DFT results

| crystal | space group | theory | result |
|---|---|---|---|
| YZn3Ga4 | #123 | PET-OMat-S (machine-learned potential) | lowest optical phonon at the zone centre (negative if imaginary) -33.02 cm⁻¹ |
| ScGa2AlN4 | P2/m | PBEsol | lowest optical phonon at the zone centre (negative if imaginary) 136.8 cm⁻¹; mean electronic relative permittivity 7.892; long-wavelength refractive index (mean over directions) 2.809 |